Calculated properties

Q: What does r2SCAN give for Li$_{2}$HfTeO$_{6}$ (R3)?
A: The elastic stiffness constant C$_{11}$ is 258 GPa, the elastic stiffness constant C$_{12}$ is 47.4 GPa, the elastic stiffness constant C$_{13}$ is 95.1 GPa, the elastic stiffness constant C$_{33}$ is 273 GPa, the elastic stiffness constant C$_{44}$ is 127 GPa and the elastic stiffness constant C$_{14}$ is -29.8 GPa.

Task: estimate the r2SCAN result for Mg$_{2}$V$_{2}$O$_{7}$ (P-1).
Answer: elastic stiffness constant C$_{45}$ 3.4 GPa, elastic stiffness constant C$_{46}$ -2.9 GPa and elastic stiffness constant C$_{56}$ 4.1 GPa

Task: estimate the r2SCAN+rVV10 result for B$_{4}$O$_{5}$F$_{2}$ (C2/m) (remark: elastically unstable).
Answer: elastic stiffness constant C$_{44}$ -0.8 GPa, elastic stiffness constant C$_{55}$ 17.0 GPa, elastic stiffness constant C$_{66}$ -19.6 GPa, elastic stiffness constant C$_{15}$ -2.2 GPa, elastic stiffness constant C$_{25}$ -0.2 GPa and elastic stiffness constant C$_{35}$ -6.3 GPa

Q: What does r2SCAN give for Hf$_{2}$ON$_{2}$ (P1)?
A: The elastic stiffness constant C$_{45}$ is 8.2 GPa, the elastic stiffness constant C$_{46}$ is 0.5 GPa and the elastic stiffness constant C$_{56}$ is -0.3 GPa.

Q: What does r2SCAN give for La4PdPt2 (C2/m)?
A: The elastic stiffness constant C$_{46}$ is -0.5 GPa.

Q: What does r2SCAN give for ordered TiGa$_{0.75}$Al$_{0.25}$ (Pmmm)?
A: The elastic stiffness constant C$_{44}$ is 120 GPa, the elastic stiffness constant C$_{55}$ is 74.8 GPa and the elastic stiffness constant C$_{66}$ is 120 GPa.

Q: What does r2SCAN give for Ca2Co2As2N (C2/m)?
A: The elastic stiffness constant C$_{11}$ is 165 GPa, the elastic stiffness constant C$_{12}$ is 41.7 GPa, the elastic stiffness constant C$_{13}$ is 34.0 GPa, the elastic stiffness constant C$_{22}$ is 147 GPa, the elastic stiffness constant C$_{23}$ is 54.2 GPa and the elastic stiffness constant C$_{33}$ is 104 GPa.

Task: estimate the r2SCAN result for βII-Li$_{3}$VO$_{4}$.
Answer: elastic stiffness constant C$_{11}$ 125 GPa, elastic stiffness constant C$_{12}$ 52.5 GPa, elastic stiffness constant C$_{13}$ 44.9 GPa, elastic stiffness constant C$_{22}$ 122 GPa, elastic stiffness constant C$_{23}$ 43.4 GPa and elastic stiffness constant C$_{33}$ 103 GPa

Task: estimate the r2SCAN result for AgAuGa (P-6m2).
Answer: elastic stiffness constant C$_{11}$ 154 GPa, elastic stiffness constant C$_{12}$ 118 GPa, elastic stiffness constant C$_{13}$ 81.5 GPa, elastic stiffness constant C$_{33}$ 109 GPa and elastic stiffness constant C$_{44}$ 16.2 GPa

Task: estimate the r2SCAN+rVV10 result for Ba$_{3}$Si$_{2}$P$_{4}$ (C2/c).
Answer: elastic stiffness constant C$_{44}$ 17.6 GPa, elastic stiffness constant C$_{55}$ 21.2 GPa, elastic stiffness constant C$_{66}$ 41.1 GPa, elastic stiffness constant C$_{15}$ 2.7 GPa, elastic stiffness constant C$_{25}$ -2.3 GPa and elastic stiffness constant C$_{35}$ 5.9 GPa

Q: What does r2SCAN give for Pd9Zn2Bi (P4/mmm)?
A: The elastic stiffness constant C$_{11}$ is 185 GPa, the elastic stiffness constant C$_{12}$ is 145 GPa, the elastic stiffness constant C$_{13}$ is 148 GPa, the elastic stiffness constant C$_{33}$ is 181 GPa, the elastic stiffness constant C$_{44}$ is 60.6 GPa and the elastic stiffness constant C$_{66}$ is 54.9 GPa.

Task: estimate the r2SCAN+rVV10 result for C$_{8}$H$_{8}$CdN$_{6}$S$_{2}$ (P2$_{1}$/c).
Answer: elastic stiffness constant C$_{11}$ 35.7 GPa, elastic stiffness constant C$_{12}$ 9.6 GPa, elastic stiffness constant C$_{13}$ 9.6 GPa, elastic stiffness constant C$_{22}$ 27.1 GPa, elastic stiffness constant C$_{23}$ 11.8 GPa and elastic stiffness constant C$_{33}$ 22.4 GPa

Q: What does r2SCAN+rVV10 give for CsB5O6(OH)4·2H2O (C2/c)?
A: The elastic stiffness constant C$_{44}$ is 3.0 GPa, the elastic stiffness constant C$_{55}$ is 2.1 GPa, the elastic stiffness constant C$_{66}$ is 12.9 GPa, the elastic stiffness constant C$_{15}$ is -1.9 GPa, the elastic stiffness constant C$_{25}$ is 2.1 GPa and the elastic stiffness constant C$_{35}$ is -0.6 GPa.

Task: estimate the r2SCAN result for Sc$_{2}$RhGe$_{2}$ (P4/mbm).
Answer: elastic stiffness constant C$_{11}$ 186 GPa, elastic stiffness constant C$_{12}$ 147 GPa, elastic stiffness constant C$_{13}$ 71.9 GPa, elastic stiffness constant C$_{33}$ 202 GPa, elastic stiffness constant C$_{44}$ 75.4 GPa and elastic stiffness constant C$_{66}$ 99.8 GPa

Q: What does r2SCAN give for CaAg$_{2}$ZnIn (Imm2)?
A: The elastic stiffness constant C$_{44}$ is 21.0 GPa, the elastic stiffness constant C$_{55}$ is 25.2 GPa and the elastic stiffness constant C$_{66}$ is 24.3 GPa.

Task: estimate the r2SCAN result for YPd8Au2 (C2/m).
Answer: elastic stiffness constant C$_{46}$ 1.2 GPa